Computed values

Compound; Space group; Theory; Result
LaZnSi; P63/mmc, #194; TM; unit-cell volume (6 atoms) 131.2 Å³
Cu2ScAlO4; R-3m, #166; SevenNet-l3i5 (machine-learned potential); conventional cell volume (hexagonal axes, 48 atoms) 557.5 Å³
ZrAg2Ga; Fm-3m, #225; r2SCAN; "volume of the unit cell (Z = 4) 286.1 Å³; volume per atom 17.88 Å³"
PdIrCo6; Pmm2, #25; SevenNet-l3i5 (machine-learned potential); conventional cell volume (Z = 1) 97.59 Å³